CaCuBi in Pnma | SOGGA | volume of the unit cell: 273.7 Å³ | number of formula units Z: 4
PtV2Te3 in P3m1 | r2SCAN+rVV10 | unit cell volume (Z = 13): 1758 Å³
Zr6FeS2 in Pnnm | r2SCAN | unit cell volume (Z = 4): 689.8 Å³
SnGe3Si10 in R3m | PBEsol | volume of the conventional unit cell (hexagonal axes): 899.5 Å³ | number of atoms in the cell: 42